Computed values

| crystal | symmetry | method | result | observed |
|---|---|---|---|---|
| YFe4P2 | P42/mnm | DFT (r2SCAN) | E above hull 40 meV per atom; cohesive energy 4.87 eV atom⁻¹; D(EF) 0.49 per eV per atom; γ_band 8.12 mJ/(mol K²); D_calc 6.40 g/cc | - |
| LaZr2Zn9 | R-3m | DFT (r2SCAN) | E above hull 4 meV per atom; cohesive energy 2.74 eV atom⁻¹; D(EF) 0.42 per eV per atom; γ_band 12.0 mJ/(mol K²); D_calc 7.36 g/cc | - |
| orthorhombic Ag5Mg7Ba | Imm2 | DFT (r2SCAN) | E above hull 57 meV per atom; cohesive energy 2.32 eV atom⁻¹; D(EF) 0.45 per eV per atom; γ_band 13.9 mJ/(mol K²); D_calc 4.99 g/cc | - |
| Nb5Se2 | I4/mmm | r²SCAN+rVV10 | E above hull 14 meV per atom; cohesive energy 6.14 eV atom⁻¹; D(EF) 0.62 per eV per atom; γ_band 10.22 mJ/(mol K²); D_calc 7.83 g/cc | - |
| Ba6AsTe2I3 | C2/m | r²SCAN+rVV10 | E above hull 0.0 meV per atom; cohesive energy 3.99 eV atom⁻¹; D(EF) 0.39 per eV per atom; γ_band 11.0 mJ/(mol K²); D_calc 5.08 g/cc; SOC-corrected formation energy -1.837 eV atom⁻¹ | - |
| YScZn4 | P6/mmm | DFT (r2SCAN) | E above hull 0.0 meV per atom; cohesive energy 2.78 eV atom⁻¹; D(EF) 0.48 per eV per atom; γ_band 6.84 mJ/(mol K²); D_calc 5.90 g/cc | - |
| hexagonal YSe (yttrium monoselenide) | P-6m2 | DFT (r2SCAN) | E above hull 40 meV per atom; cohesive energy 5.29 eV atom⁻¹; D(EF) 0.25 per eV per atom; γ_band 1.18 mJ/(mol K²); D_calc 5.67 g/cc | - |
| monoclinic Ga8Au3Sr3 | C2/m | DFT (r2SCAN) | E above hull 94 meV per atom; cohesive energy 3.25 eV atom⁻¹; D(EF) 0.31 per eV per atom; γ_band 10.1 mJ/(mol K²); D_calc 8.06 g/cc; SOC-corrected formation energy -0.524 eV atom⁻¹ | - |
| tetragonal Mn3P | I-4 | DFT (r2SCAN) | E above hull 24 meV per atom; cohesive energy 3.66 eV atom⁻¹; D(EF) 0.60 per eV per atom; γ_band 5.72 mJ/(mol K²); D_calc 6.20 g/cc | density 6.698 g/cm³ (X-ray) |
| tetragonal Ga4Pt3TiY2 | P-4m2 | DFT (r2SCAN) | E above hull 95 meV per atom; cohesive energy 5.08 eV atom⁻¹; D(EF) 0.62 per eV per atom; γ_band 14.7 mJ/(mol K²); D_calc 9.78 g/cc; SOC-corrected formation energy -0.938 eV atom⁻¹ | - |
| NbCrPt2 | P4/mmm | DFT (r2SCAN) | E above hull 81 meV per atom; cohesive energy 5.83 eV atom⁻¹; D(EF) 0.85 per eV per atom; γ_band 8.04 mJ/(mol K²); D_calc 14.6 g/cc; SOC-corrected formation energy -0.506 eV atom⁻¹ | - |
| TaIrAl | P-62m | DFT (r2SCAN) | E above hull 53 meV per atom; cohesive energy 6.95 eV atom⁻¹; D(EF) 0.37 per eV per atom; γ_band 2.64 mJ/(mol K²); D_calc 14.27 g/cc; SOC-corrected formation energy -0.725 eV atom⁻¹ | - |
| orthorhombic Ni2TaHf3 | Fmm2 | DFT (r2SCAN) | E above hull 48 meV per atom; cohesive energy 6.35 eV atom⁻¹; D(EF) 0.74 per eV per atom; γ_band 10.50 mJ/(mol K²); D_calc 13.57 g/cc; SOC-corrected formation energy -0.295 eV atom⁻¹ | - |
| La3Te5 | P63/mcm | r²SCAN+rVV10 | E above hull 38 meV per atom; cohesive energy 4.91 eV atom⁻¹; D(EF) 0.06 per eV per atom; γ_band 1.12 mJ/(mol K²); D_calc 6.70 g/cc; SOC-corrected formation energy -1.751 eV atom⁻¹ | - |
| Sr2Co2Si2C | C2/m | DFT (r2SCAN) | E above hull 72 meV per atom; cohesive energy 4.59 eV atom⁻¹; D(EF) 0.46 per eV per atom; γ_band 7.56 mJ/(mol K²); D_calc 4.66 g/cc | - |
| orthorhombic Au3Y2Ge | Pmm2 | DFT (r2SCAN) | E above hull 55 meV per atom; cohesive energy 4.60 eV atom⁻¹; D(EF) 0.39 per eV per atom; γ_band 5.58 mJ/(mol K²); D_calc 10.98 g/cc; SOC-corrected formation energy -0.892 eV atom⁻¹ | - |